DFT results

[r2SCAN meta-GGA] Nb6Zn7 (space group R-3m): vibrational contribution to the entropy at 50 K = 23 J/(mol K), vibrational contribution to the entropy at 100 K = 116 J/(mol K), vibrational contribution to the entropy at 200 K = 287 J/(mol K), vibrational contribution to the entropy at 298 K = 406 J/(mol K), vibrational contribution to the entropy at 600 K = 624 J/(mol K), vibrational contribution to the entropy at 1000 K = 788 J/(mol K)
[r2SCAN+U] monoclinic titanium niobium oxide TiNbO4 (space group C2/m, no. 12): CV at 50 K = 12.0 J/(mol K), CV at 100 K = 42.0 J/(mol K), CV at 200 K = 88.8 J/(mol K), CV at 298 K = 112.8 J/(mol K), CV at 600 K = 138.0 J/(mol K), CV at 1000 K = 145.2 J/(mol K)
[PBEsol+DMFT] trigonal zirconium nickel phosphide ZrNi2P2 (space group P-3m1, no. 164): linear specific heat coefficient γ = 12.625 mJ/(mol K²)
[PBEsol+DMFT] tetragonal strontium vanadium oxide Sr2VO4 (space group I4/mmm, no. 139), lattice fixed to that of Sr2SiO4: linear specific heat coefficient γ = 27.433 mJ/(mol K²)